First-principles data

With r²SCAN+rVV10, we obtain for alpha-ZrNCl [Pmmn] a unit cell volume (6 atoms) of 117.9 Å³ and a volume per atom of 19.65 Å³.
Calculations on Ga<sub>3</sub>YAs<sub>4</sub> [Pmm2] with r²SCAN yield a unit cell volume (Z = 1) of 203.5 Å³ and a volume per atom of 25.43 Å³.
With r²SCAN, we obtain for PdBaS<sub>2</sub> [Cmcm] a unit cell volume (Z = 4) of 413.6 Å³ and a volume per atom of 25.85 Å³.
Calculations on MgCa<sub>2</sub>O<sub>3</sub> [P-3m1] with LDA+U yield a unit cell volume (Z = 1) of 70.47 Å³.
With Stillinger-Weber (force field), we obtain for Zn5Se2Te3 [R3m] a unit cell volume (hexagonal axes, 30 atoms) of 782.5 Å³ and a volume per atom of 26.08 Å³.
With MACE-MPA-0 (machine-learned potential), we obtain for FeO (iron(II) oxide) [P4<sub>2</sub>/mmc] (remark: not the ground state; doubtful: it relaxed to a cell whose proportions differ from the given one's by over 8%) a unit cell volume of 53.08 Å³ and a number of atoms in the cell of 4.
With PBE+D3(BJ), we obtain for Al<sub>2</sub>TeSe [P-6m2] a unit cell volume (8 atoms) of 219.5 Å³.
With GGA-PBEsol, we obtain for InAuSTe [I2<sub>1</sub>2<sub>1</sub>2<sub>1</sub>] a unit cell volume of 444.2 Å³ and a number of formula units Z of 4.
Calculations on ZrMgTe<sub>3</sub> [C2/m] with r²SCAN+rVV10 yield a unit cell volume of 652.6 Å³ and a number of atoms in the cell of 20.
With PET-OMat-S (machine-learned potential), we obtain for LaYO3 [P-3m1] a unit cell volume (Z = 2) of 151.9 Å³ and a volume per atom of 15.19 Å³.
With PBE+D3(BJ), we obtain for InTe (indium monotelluride) [P6<sub>3</sub>/mmc] a unit cell volume of 283.4 Å³, a number of formula units Z of 4 and a volume per atom of 35.43 Å³.
With GGA-PBE, we obtain for Cr<sub>4</sub>Zr<sub>9</sub>Si [P6<sub>3</sub>/mmc] a unit cell volume (Z = 2) of 539.3 Å³.
With r²SCAN+D3(BJ)-ATM, we obtain for zinc-blende CdSe [F-43m] a unit cell volume (Z = 4) of 227.9 Å³.
Calculations on Al<sub>2</sub>BiLaO<sub>6</sub> [P4<sub>2</sub>/mcm] with GGA-PBE yield a unit cell volume of 221.6 Å³ and a number of formula units Z of 2.
Calculations on Al<sub>5</sub>Cu<sub>4</sub>Ni [P3m1] with r²SCAN yield a unit cell volume of 132.1 Å³, a number of formula units Z of 1 and a volume per atom of 13.21 Å³.
Calculations on Ti<sub>2</sub>LaLiO<sub>6</sub> [R3] with GGA-PBEsol yield a unit cell volume (hexagonal axes) of 336.6 Å³ and a number of formula units Z of 3.
With PET-OMat-S (machine-learned potential), we obtain for Fe<sub>9</sub>Ge [C2/m] a unit cell volume of 232.5 Å³ and a number of formula units Z of 2.
With GGA-PBEsol, we obtain for Zn<sub>2</sub>PF [P-6m2] a unit cell volume (Z = 1) of 65.75 Å³ and a volume per atom of 16.44 Å³.
Calculations on AlTcGe [P4/mmm] with r²SCAN yield a unit cell volume (Z = 2) of 84.96 Å³.
With r²SCAN, we obtain for MoNb<sub>3</sub>B<sub>8</sub> [P6/mmm] a unit cell volume (Z = 1) of 109.2 Å³ and a volume per atom of 9.100 Å³.
With GGA-PBEsol, we obtain for Cs$_{3}$ZnCl$_{5}$ [I4/mcm] a unit cell volume (Z = 4) of 1196 Å³.
With r²SCAN, we obtain for Ga<sub>2</sub>Fe [Fddd] a unit cell volume of 307.4 Å³ and a number of formula units Z of 8.
With RPBE, we obtain for Ca<sub>10</sub>Ge<sub>16</sub>B<sub>6</sub>O<sub>51</sub> [Pba2] a unit cell volume (Z = 2) of 2015 Å³ and a volume per atom of 12.14 Å³.
Calculations on L12 LaSn3 [Pm-3m] with GGA-PBE yield a unit cell volume (Z = 1) of 112.0 Å³ and a volume per atom of 27.99 Å³.
Calculations on AuNa<sub>5</sub>Sb<sub>2</sub> [R-3m] with r²SCAN+rVV10 yield a unit cell volume (hexagonal axes) of 643.7 Å³, a number of formula units Z of 3 and a volume per atom of 26.82 Å³.
With MACE-MPA-0 (machine-learned potential), we obtain for ScGaAl2N4 [Pm] a unit cell volume (8 atoms) of 94.62 Å³.
With r²SCAN, we obtain for RuV<sub>3</sub>Zr<sub>2</sub> [R-3m] a unit cell volume (hexagonal axes, Z = 3) of 296.8 Å³ and a volume per atom of 16.49 Å³.
With PET-OMat-S (machine-learned potential), we obtain for B1 scandium nitride a unit cell volume (8 atoms) of 92.23 Å³.
Calculations on Bi2Te3-type indium(III) telluride with LDA yield a unit cell volume (hexagonal axes, 15 atoms) of 440.2 Å³.
With vdW-DF2, we obtain for Ta<sub>2</sub>W<sub>3</sub>C<sub>5</sub> [P-6m2] a unit cell volume of 115.4 Å³ and a number of formula units Z of 1.
With GGA-PBE, we obtain for hcp silver a unit cell volume of 35.77 Å³ and a number of atoms in the cell of 2.
With r²SCAN+rVV10, we obtain for SnIn<sub>3</sub>Pt<sub>4</sub>Zr<sub>4</sub>Li<sub>3</sub> [R3m] a unit cell volume (hexagonal axes) of 807.8 Å³ and a number of formula units Z of 3.